Computed values

formula, space group, system, method, remark, surface energy [J/m²], measured
Sr4CaS5(1 0 0) surface, No. 139, 8.4 Å slab, HSE06, -, 0.8, -
Fe7Ni2, P-3m1, (12-33) surface, r2SCAN, -, 2.5, -
MoRu3, P63/mmc, (0001) surface, r2SCAN, -, 2.5, -
Rb3NbO4, P213, (221) surface, r2SCAN, perhaps lowered by a distortion, 0.3, -
IrPt3Si2(1 1 0) surface, No. 115, -, r2SCAN, -, 2.1, -
GaAl4P4As, Imm2, "(100) surface, 3.9 Å film", r2SCAN+D3(BJ), doubtful: it includes the strain energy of another functional's geometry, 0.9, -
B3O3N(0 2 1) surface, No. 8, -, r2SCAN, -, 1.0, -
half-Heusler TiNiSb(1 0 0) surface, -, -, r2SCAN+rVV10, -, 1.6, -
BiSc6Te5(1 0 -1) surface, No. 12, -, r2SCAN+rVV10, -, 0.6, -
Cr (chromium), No. 223, "(3 1 0) facet, spin-unpolarized", r2SCAN, -, 3.8, "Cr (bcc, Im-3m): mean surface energy 2.2 J/m²"
BaAu2GeS4(0 1 0) surface, No. 20, "outermost layer Ba, subsurface 2 S", r2SCAN, -, 0.4, -
Fe6Ga(02-27) surface, No. 166, -, r2SCAN, -, 2.3, -
ZrPdSn, P63/mmc, "(11-20) surface, 9.3 Å film", SevenNet-0 (machine-learned potential), -, 1.2, -
D019 Co3Pt(20-21) surface, No. 194, -, r2SCAN, -, 2.3, -
ScAsS, Pnma, "(001) surface, ending in Sc over S", r2SCAN, -, 0.8, -
MgPd2Cu(1 1 0) surface, No. 225, 4.3 Å slab, LDA, doubtful: it includes the strain energy of another functional's geometry, 1.7, -
Pt8Al(1 1 0) surface, No. 139, -, r2SCAN, -, 2.0, -
K4ThO4(1 0 1) surface, No. 2, -, r2SCAN, perhaps lowered by a distortion, 0.3, -
Zr4CuAl7, P2/m, (001) surface, r2SCAN, -, 2.0, -
ScZr2N3(10-10) surface, No. 164, 11.1 Å slab, PBEsol, -, 3.3, -
ZrCuGeAs, P4/nmm, "(100) surface, ending in ZrCuGeAs over ZrCuGeAs", r2SCAN, -, 1.6, -
MgZnO2(1 0 0) surface, No. 33, 14.1 Å slab, r2SCAN, -, 1.3, -
P4O6 (phosphorus trioxide), No. 11, (0 1 0) facet, r2SCAN+rVV10, -, 0.2, -
Ti2CoCu, P4mm, "(110) surface, 8.6 Å film", SevenNet-l3i5 (machine-learned potential), -, 1.6, -